Simulation summary

[DFT-LDA] Nb2PdS6 [No. 12]: unit-cell volume (Z = 2) = 325.1 Å³, volume per atom = 18.06 Å³